First-principles data

compound & symmetry & method & result \\
\hline
Hf4Nb8TlSi12Sb8Te4 & Cmmm & r2SCAN+rVV10 & cell volume (Z = 2) 1498 Å³ \\
Cd$_{3}$Hg$_{2}$Se$_{5}$ & #44 & HSE06 & unit cell volume 584.9 Å³; number of formula units Z 2; volume per atom 29.25 Å³ \\
BaB2SnO6 & R-3 & PBE & volume of the unit cell (hexagonal axes, Z = 3) 397.4 Å³ \\
Cd$_{2}$Zn$_{6}$SeS$_{5}$Te$_{2}$ & #8 & r2SCAN & volume of the conventional unit cell 751.7 Å³; number of formula units Z 2; volume per atom 23.49 Å³ \\
CdAs$_{2}$ (cadmium diarsenide) & #164 & optPBE-vdW & cell volume (3 atoms) 71.72 Å³ \\
γ-TiCu & - & PBEsol & cell volume V 55.49 Å³; number of atoms in the cell 4 \\
Pd$_{2}$Si$_{3}$ & #194 & r2SCAN & cell volume (10 atoms) 157.4 Å³ \\
Ti$_{6}$Ga$_{2}$O & #225 & r2SCAN & unit-cell volume (Z = 4) 529.7 Å³; volume per atom 14.71 Å³ \\